r2SCAN with spin–orbit coupling predicts that the bismuth molybdenum oxide Bi2MoO6 (#121) has a spin splitting ΔEVB of 3 meV and a spin splitting of the conduction band of 320 meV.

r2SCAN with spin–orbit coupling predicts that the lithium barium neptunium oxide LiBa2NpO6 (#12) has a spin splitting ΔEVB of 0.00 meV, a spin-splitting coefficient αVB of 0.00 eV Å, a spin splitting of the conduction band of 0.00 meV and a linear spin-splitting coefficient of the conduction band of 0.00 eV Å.

r2SCAN with spin–orbit coupling gives the potassium uranium tantalum oxide KUTaO6 (#74) a spin splitting ΔEVB of 0.00 meV, a spin-splitting coefficient αVB of 0.00 eV Å, a spin splitting of the conduction band of 0.00 meV and a linear spin-splitting coefficient of the conduction band of 0.00 eV Å.

r2SCAN with spin–orbit coupling predicts that the lithium indium fluoride Li3InF6 (#14) has a spin splitting ΔEVB of 0.00 meV, a spin-splitting coefficient αVB of 0.00 eV Å, a spin splitting of the conduction band of 0.00 meV and a linear spin-splitting coefficient of the conduction band of 0.00 eV Å.